crystal; space group; case; theory; wire grid polarizer contrast ratio at 193 nm [dB]; wire-grid polarizer transmittance at 193 nm [%]
Bi2OF4; C2/c, no. 15; gap: own, wavelength: 193, period: 100, width: 30, height: 150; Meep, on r2SCAN+rVV10; 36.5; 24
orthorhombic BiCrO3; -; -; Meep, on r2SCAN+U with the gap of HSE06; 31.9; 23